First-principles data

compound, symmetry, theory, remark, result
CuV5, Cmmm, r2SCAN, -, volume of the conventional unit cell 156.0 Å³; number of atoms in the cell 12
GaCo3Ti2, R-3m, r2SCAN, -, volume of the conventional unit cell (hexagonal axes) 226.3 Å³; number of formula units Z 3; volume per atom 12.57 Å³
Sb2S3, P2_1/m, r2SCAN+rVV10, -, volume of the conventional unit cell 549.8 Å³; number of formula units Z 4
ordered ZnZr0.9375Ti0.0625N2, P1, r2SCAN, -, volume of the conventional unit cell (64 atoms) 851.2 Å³
BaCrSi4O10, P4/ncc, r2SCAN+U, -, volume of the conventional unit cell (64 atoms) 921.6 Å³; volume per atom 14.40 Å³
BeK2RbCsAs2, R3m, TM, -, volume of the conventional unit cell (hexagonal axes) 772.3 Å³; number of formula units Z 3
ordered Mg0.5Zn0.5O, R3m, PBE+D3, -, "volume of the conventional unit cell (hexagonal axes, 12 atoms) 145.2 Å³"
AlGaS2Se, Cm, r2SCAN, -, volume of the conventional unit cell 231.3 Å³; number of formula units Z 2
BiSbTe3, R3m, PBE+D3(BJ), -, volume of the conventional unit cell (hexagonal axes) 488.4 Å³; number of formula units Z 3; volume per atom 32.56 Å³
SnGe3O8, Pmmm, PET-MAD-S 1.6 (machine-learned potential), -, volume of the conventional unit cell 120.5 Å³; number of formula units Z 1; volume per atom 10.04 Å³
cubic double perovskite OsCaBa2O6, -, PET-OMat-S (machine-learned potential), -, volume of the conventional unit cell 604.8 Å³; number of atoms in the cell 40
iron pyrite (FeS2), -, PBEsol, -, volume of the conventional unit cell (12 atoms) 151.3 Å³
ZrSi6, I41/amd, r2SCAN, -, volume of the conventional unit cell (Z = 4) 526.4 Å³; volume per atom 18.80 Å³
rock-salt ScS, Fm-3m, r2SCAN, -, volume of the conventional unit cell 141.4 Å³; number of formula units Z 4
Os2In2O7, Fd-3m, PBEsol, doubtful, volume of the conventional unit cell 1031 Å³; number of atoms in the cell 88
PbF4, C2/c, HSE06+D3, -, volume of the conventional unit cell 257.0 Å³; number of formula units Z 4; volume per atom 12.85 Å³
Sc4SeTe5, R-3m, rev-vdW-DF2, -, volume of the conventional unit cell (hexagonal axes) 845.5 Å³; number of formula units Z 3
GeSi3, P21/m, PET-OMat-S (machine-learned potential), -, volume of the conventional unit cell (16 atoms) 338.4 Å³
rock salt CaO, -, rev-vdW-DF2, -, volume of the conventional unit cell (8 atoms) 110.1 Å³
Ni13Fe3, P4/mmm, r2SCAN, -, volume of the conventional unit cell 172.2 Å³; number of formula units Z 1; volume per atom 10.76 Å³
NbNaN2, R-3m, r2SCAN, -, "volume of the conventional unit cell (hexagonal axes, 12 atoms) 142.9 Å³"
Li2GeO3, Cmc2_1, r2SCANh, -, volume of the conventional unit cell 251.3 Å³; number of atoms in the cell 24; volume per atom 10.47 Å³
FeMn3Nd2Ge4, P-4m2, PBE, -, volume of the conventional unit cell 174.9 Å³; number of formula units Z 1
InPt2S3, P-3m1, r2SCAN, -, volume of the conventional unit cell 234.0 Å³; number of atoms in the cell 12
LuY3LaP5, Cm, r2SCAN, -, volume of the conventional unit cell 471.6 Å³; number of atoms in the cell 20; volume per atom 23.58 Å³
Hg3BeTe4, P-43m, HSE06, -, volume of the conventional unit cell (8 atoms) 252.7 Å³; volume per atom 31.59 Å³
B6AlSb7, Cm, PBE, -, volume of the conventional unit cell (28 atoms) 556.8 Å³
TiZrSr2O6, Pmm2, MACE-MPA-0 (machine-learned potential), -, volume of the conventional unit cell 138.0 Å³; number of formula units Z 1
GeSi7, R3m, PBEsol, -, volume of the conventional unit cell (hexagonal axes) 488.5 Å³; number of formula units Z 3
Ga2AlN3, Cmc21, r2SCAN, -, volume of the conventional unit cell (Z = 4) 265.7 Å³; volume per atom 11.07 Å³
WZr2N, P6_3/mmc, HSE06, -, volume of the conventional unit cell 126.6 Å³; number of atoms in the cell 8; volume per atom 15.83 Å³
ordered BeMg2.5Zn0.5S4, C2, HSE06, -, volume of the conventional unit cell (32 atoms) 637.5 Å³